Computed values

| compound | symmetry | system | measured | functional | result |
|---|---|---|---|---|---|
| RbAsCl6 | R-3 | - | - | PET-MAD, harmonic (on a structure that the potential relaxed and DFT didn't) | MLIP ratio of the top to the bottom of the first phonon gap (1 if gapless) 1.44; vibrational zero-point energy calculated with a machine learning force field 31.1 meV/atom; vibrational entropy at 298 K from a machine-learning potential 301.6 J/(mol K); harmonic phonon heat capacity at 298 K calculated with a machine-learned potential 185.6 J/(mol K) |
| La4O4SeS | C2/m | - | - | DFT-PBEsol | average linear CTE at 300 K 9.391 10⁻⁶/K; Grüneisen parameter at 300 K 1.567; heat capacity at constant pressure (300 K) 225.1 J/(mol K); entropy S at T = 298.15 K 277.0 J/(mol K) |
| LaLuV2O8 (lanthanum lutetium vanadium oxide) | I-4m2 | - | - | DFT-PBEsol | average ε_∞ 4.396; average linear CTE at 300 K 3.581 10⁻⁶/K; Grüneisen parameter at 300 K 0.597; heat capacity at constant pressure (300 K) 226.7 J/(mol K); entropy S at T = 298.15 K 253.8 J/(mol K); directionally averaged long-wavelength refractive index 2.097 |
| Ir2P (iridium phosphide) | Fm-3m | - | - | DFT-PBEsol | softest optical mode frequency at q = 0 (negative if unstable) 184.7 cm-1; average linear CTE at 300 K 7.128 10⁻⁶/K; Grüneisen parameter at 300 K 2.449; heat capacity at constant pressure (300 K) 69.36 J/(mol K); entropy S at T = 298.15 K 90.81 J/(mol K) |
| La-Zn-Al compound LaZn2Al2 | I4/mmm | temperature: 300 | - | self-consistent phonons (a learned potential corrected by PBEsol, on DFT's structure as the potential relaxed it when warm) | SCPH phonon entropy at 300 K using a machine-learned potential corrected to PBEsol 163.0 J/(mol K); SCPH phonon stabilisation temperature with an interatomic potential corrected to PBEsol 0.0 K |
| zinc-blende ZnS | - | - | linear thermal expansion coefficient 6.3 10⁻⁶/K (273 K, multispectral grade), Grüneisen parameter -0.14 (zincblende, low-temperature limit, from thermal expansion), heat capacity 45.19 J/(mol K) (sphalerite, 298.15 K), standard entropy 57.7 J/(mol K) (cubic, 298 K) | PET-OMAD-S (machine-learned potential) | average linear CTE at 300 K 6.242 10⁻⁶/K; Grüneisen parameter at 300 K 0.731; heat capacity at constant pressure (300 K) 45.22 J/(mol K); entropy S at T = 298.15 K 58.96 J/(mol K) |
| Li2SrAs2 (lithium strontium arsenide) | I4/mmm | - | - | PBEsol, harmonic | upper bound over lower bound of the lowest phononic bandgap from DFT-PBEsol (taken as 1 without a gap) 1.4; zero-point vibrational energy calculated with PBEsol 39.1 meV/atom; S_vib (298 K, PBEsol) 156.0 J/(mol K); vibrational heat capacity at 298 K from PBEsol harmonic phonon calculations 112.0 J/(mol K) |
| Ta | Im-3m | - | linear thermal expansion coefficient 6.55 10⁻⁶/K (bcc, 273 to 373 K), Grüneisen parameter 1.66 (bcc), heat capacity 25 J/(mol K) (293 K, listed as c_v), standard entropy 41.505 J/(mol K) (bcc, 298 K) | DFT-PBEsol | average linear CTE at 300 K 6.612 10⁻⁶/K; Grüneisen parameter at 300 K 1.758; heat capacity at constant pressure (300 K) 25.42 J/(mol K); entropy S at T = 298.15 K 41.27 J/(mol K) |